ZnCaAsI (R$\bar{3}$m) | DFT-HSE06 | calculated smallest valence-to-conduction band separation at the same k-point 1.51 eV | calculated band gap with SOC 1.38 eV | calculated smallest direct gap including spin–orbit coupling (SOC) 1.38 eV
MnMg$_4$O$_5$ (C2/m) | r2SCAN+U | calculated smallest valence-to-conduction band separation at the same k-point 3.47 eV
SnCdCu$_2$TeS$_3$ (Cm) | DFT-HSE06 | calculated smallest valence-to-conduction band separation at the same k-point 0.84 eV
K2BaSnTe4 (I-42m, tetragonal) | r2SCAN+rVV10 | calculated smallest valence-to-conduction band separation at the same k-point 1.12 eV | calculated band gap with SOC 1.10 eV
6H-MgRbF$_3$ | DFT-HSE06 | calculated smallest valence-to-conduction band separation at the same k-point 9.43 eV
V$_2$ZrO$_6$ (Cm) | DFT-HSE06 | calculated smallest valence-to-conduction band separation at the same k-point 2.78 eV
Rb2NaAl3F12 (P21/m) | DFT-HSE06 | calculated smallest valence-to-conduction band separation at the same k-point 9.35 eV | calculated band gap with SOC 9.35 eV
Hf$_3$PbO$_8$ (P$\bar{4}$2m) | DFT-HSE06 | calculated smallest valence-to-conduction band separation at the same k-point 3.37 eV | calculated band gap with SOC 3.39 eV
TeI4 (I41/amd), on the r2SCAN+rVV10 structure | r2SCANh | calculated smallest valence-to-conduction band separation at the same k-point 2.30 eV
MgS (R3m) | DFT-HSE06 | calculated smallest valence-to-conduction band separation at the same k-point 4.53 eV | calculated band gap with SOC 4.51 eV
C$_9$H$_{11}$BrN$_2$O$_4$ (P2$_1$) | DFT-HSE06 | calculated smallest valence-to-conduction band separation at the same k-point 4.07 eV | calculated band gap with SOC 4.00 eV
U$_2$AgNa$_3$Se$_6$ (C2/m) | DFT-HSE06 | calculated smallest valence-to-conduction band separation at the same k-point 2.13 eV
CaHF (F$\bar{4}$3m) | DFT-HSE06 | calculated smallest valence-to-conduction band separation at the same k-point 6.61 eV | calculated band gap with SOC 6.18 eV
Sr2MnIrO6 (I4/m) | DFT-HSE06 | calculated smallest valence-to-conduction band separation at the same k-point 1.04 eV
AlCrF6 (Fm-3m) | DFT-HSE06 | calculated smallest valence-to-conduction band separation at the same k-point 5.43 eV
TaBiRa$_2$O$_6$ (C2/m) | DFT-HSE06 | calculated smallest valence-to-conduction band separation at the same k-point 3.79 eV | calculated band gap with SOC 3.02 eV | calculated smallest direct gap including spin–orbit coupling (SOC) 3.02 eV